With r²SCAN, we obtain for cesium hexafluorovanadate(V) (CsVF₆) (R3̄m) a quadrupole coupling size (V) of 0.070 MHz, a highest NQR line (V) of 0.015 MHz, a field gradient Vzz (F) of 6.13 ×10²¹ V/m² and a field gradient's asymmetry (F) of 0.11.
Calculations on Nb2Mn3Co (R-3m) with r²SCAN yield a quadrupole coupling size (Mn) of 12.0 MHz, a highest NQR line (Mn) of 3.45 MHz, a field gradient Vzz (Co) of -2.95 ×10²¹ V/m², a field gradient's asymmetry (Co) of 0.41, a quadrupole coupling size (Co) of 30.0 MHz and a highest NQR line (Co) of 6.32 MHz.
With r²SCAN, we obtain for TiNbSnB (P-6m2) a quadrupole coupling size (Nb) of 29.3 MHz, a highest NQR line (Nb) of 4.88 MHz and a field gradient Vzz (B) of -0.03 ×10²¹ V/m².
Calculations on indium tantalate (InTaO₄) (Pbcn) with r²SCAN yield a quadrupole coupling size (Ta) of 301 MHz and a highest NQR line (Ta) of 57.6 MHz.
With r²SCAN, we obtain for Sr2Ir3ZnGe4 (P-4m2) a quadrupole coupling size (Zn) of 4.59 MHz and a highest NQR line (Zn) of 1.38 MHz.
With r²SCAN, we obtain for KVO3 (Pbcm) a quadrupole coupling size (V) of 5.24 MHz and a highest NQR line (V) of 1.02 MHz.
Calculations on Nb₂VMo₂ (R3̄m) with r²SCAN yield a quadrupole coupling size (V) of 1.10 MHz and a highest NQR line (V) of 0.236 MHz.
With r²SCAN, we obtain for HfZrO (P2₁/c) a quadrupole coupling size (Zr) of 14.3 MHz, a highest NQR line (Zr) of 4.02 MHz, a field gradient Vzz (O) of -1.11 ×10²¹ V/m², a field gradient's asymmetry (O) of 0.72, a quadrupole coupling size (O) of 0.684 MHz and a highest NQR line (O) of 0.190 MHz.